DFT results

compound; symmetry; theory; result
Ta2NbC2N; Cm; HSE06; conventional cell volume (24 atoms) 267.2 Å³
CrSeI; F-43m; r²SCAN+rVV10; "conventional cell volume 1291 Å³; number of atoms in the cell 48"
CaPd7; Fm-3m; SG4; "conventional cell volume 491.5 Å³; number of formula units Z 4"
NbMo3N4; P-6m2; PBEsol; "conventional cell volume (8 atoms) 80.09 Å³; volume per atom 10.01 Å³"
TlGaF4; I-4m2; PBE; "conventional cell volume 229.9 Å³; number of atoms in the cell 12"
CsAm(SO4)2; P-3; r²SCAN; conventional cell volume (Z = 1) 221.3 Å³
Mn3FeBC3; Pm; r²SCAN+rVV10; "conventional cell volume (Z = 1) 69.25 Å³; volume per atom 8.656 Å³"
CsLi2P; R-3m; r²SCAN; "conventional cell volume (hexagonal axes) 306.8 Å³; number of formula units Z 3; volume per atom 25.57 Å³"
Mn3Br5; Pm; r²SCAN+U; "conventional cell volume 447.8 Å³; number of atoms in the cell 16"
MgYScPd3; I4/mmm; MACE-MPA-0 (machine-learned potential); "conventional cell volume (24 atoms) 451.6 Å³; volume per atom 18.82 Å³"
LiScO2 (lithium scandium oxide); R-3m; r²SCAN; conventional cell volume (hexagonal axes, Z = 3) 121.4 Å³
Mg2Zr2Cd; I4/mmm; PBEsol; "conventional cell volume (10 atoms) 212.6 Å³; volume per atom 21.26 Å³"
Co5SiP2; P-3m1; r²SCAN+rVV10; "conventional cell volume 89.52 Å³; number of atoms in the cell 8"
B6N3As2P; Cm; GFN1-xTB (tight binding); "conventional cell volume 222.3 Å³; number of atoms in the cell 24"
CuAlS2; P-4m2; WC; "conventional cell volume 73.16 Å³; number of atoms in the cell 4"
Nb3Ru2Mo2; R-3m; PET-OMAD-S (machine-learned potential); "conventional cell volume (hexagonal axes, 21 atoms) 327.5 Å³; volume per atom 15.59 Å³"
Cs2FCl; R-3m; LDA; conventional cell volume (hexagonal axes, 12 atoms) 361.3 Å³
Zr5In2Sn; I4/mmm; r²SCAN; conventional cell volume (Z = 2) 354.7 Å³
ZrGeSi; Cmcm; r²SCAN; "conventional cell volume 210.4 Å³; number of atoms in the cell 12; volume per atom 17.53 Å³"
Th2Ru12P7; P-6; r²SCAN; "conventional cell volume (21 atoms) 304.9 Å³; volume per atom 14.52 Å³"
Zr3Mo2AlN6; P3m1; PBEsol; "conventional cell volume (12 atoms) 128.4 Å³; volume per atom 10.70 Å³"
Sr11Ta3O18; P321; r²SCAN; "conventional cell volume (Z = 2) 992.6 Å³; volume per atom 15.51 Å³"
SbAsS3; P21/c; r²SCAN+rVV10; conventional cell volume (20 atoms) 501.6 Å³
MgCu2SiS2Te2; C2; WC; "conventional cell volume 358.7 Å³; number of atoms in the cell 16"